Simulation summary

We ran r2SCAN meta-GGA on intermetallic Ir$_{2}$Cu$_{3}$Zn$_{4}$ (space group C2/m) and found that its bare intraband plasma frequency ħω_p is 5.21 eV, its lowest bare plasma energy over all polarisations is 3.60 eV, its lowest volume plasmon energy E$_{p}$ is 15.90 eV, its localized surface plasmon resonance quality factor −ε$_{1}$/ε$_{2}$ at 633 nm is 0.51, its α$_{s}$ (opaque sample) is 35 % and its luminous transmittance T$_{lum}$ for a 10 nm thin film is 26 %. When magnesium gold germanide (Mg$_{5}$Au$_{4}$Ge) (space group P4/mmm) is calculated with r2SCAN meta-GGA, the bare intraband plasma frequency ħω_p is 8.14 eV, the lowest bare plasma energy over all polarisations is 7.09 eV, the lowest volume plasmon energy E$_{p}$ is 9.39 eV, the localized surface plasmon resonance quality factor −ε$_{1}$/ε$_{2}$ at 633 nm is 2.5, the α$_{s}$ (opaque sample) is 13 % and the luminous transmittance T$_{lum}$ for a 10 nm thin film is 27 %. We ran r2SCAN meta-GGA on intermetallic SrPt$_{2}$Sn$_{2}$ (space group P4/nmm) and found that its bare intraband plasma frequency ħω_p is 4.78 eV, its lowest bare plasma energy over all polarisations is 3.04 eV, its lowest volume plasmon energy E$_{p}$ is 12.12 eV, its localized surface plasmon resonance quality factor −ε$_{1}$/ε$_{2}$ at 633 nm is 0.70, its α$_{s}$ (opaque sample) is 35 % and its luminous transmittance T$_{lum}$ for a 10 nm thin film is 36 %. We ran r2SCAN meta-GGA on palladium boride (Pd$_{4}$B) (space group C2/c) and found that its bare intraband plasma frequency ħω_p is 5.28 eV, its lowest bare plasma energy over all polarisations is 4.93 eV, its lowest volume plasmon energy E$_{p}$ is 23.72 eV, its localized surface plasmon resonance quality factor −ε$_{1}$/ε$_{2}$ at 633 nm is 0.48, its α$_{s}$ (opaque sample) is 35 % and its luminous transmittance T$_{lum}$ for a 10 nm thin film is 30 %. We ran r2SCAN meta-GGA on intermetallic Ti$_{3}$Ag (space group P4/nmm) and found that its bare intraband plasma frequency ħω_p is 3.59 eV, its lowest bare plasma energy over all polarisations is 2.82 eV, its lowest volume plasmon energy E$_{p}$ is 11.35 eV, its localized surface plasmon resonance quality factor −ε$_{1}$/ε$_{2}$ at 633 nm is 0.30, its α$_{s}$ (opaque sample) is 38 % and its luminous transmittance T$_{lum}$ for a 10 nm thin film is 23 %. We ran r2SCAN meta-GGA on lanthanum gold hydride (LaAuH) (space group P4/nmm) and found that its bare intraband plasma frequency ħω_p is 3.90 eV, its lowest volume plasmon energy E$_{p}$ is 11.41 eV, its α$_{s}$ (opaque sample) is 57 %, its luminous transmittance T$_{lum}$ for a 10 nm thin film is 48 %, its bandwidth of hyperbolic dispersion is 0.00 eV and its mean interband ε″ (800–2500 nm) is 11. We ran r2SCAN meta-GGA on NiYBN (space group P4/nmm) and found that its bare intraband plasma frequency ħω_p is 4.38 eV, its lowest volume plasmon energy E$_{p}$ is 15.93 eV, its α$_{s}$ (opaque sample) is 53 %, its luminous transmittance T$_{lum}$ for a 10 nm thin film is 46 %, its bandwidth of hyperbolic dispersion is 0.00 eV and its mean interband ε″ (800–2500 nm) is 13. We ran r2SCAN meta-GGA on TiNb2Rh9 (space group P4/mmm) and found that its bare intraband plasma frequency ħω_p is 5.56 eV, its lowest bare plasma energy over all polarisations is 5.20 eV, its lowest volume plasmon energy E$_{p}$ is 9.63 eV, its α$_{s}$ (opaque sample) is 35 %, its luminous transmittance T$_{lum}$ for a 10 nm thin film is 9 % and its bandwidth of hyperbolic dispersion is 0.00 eV.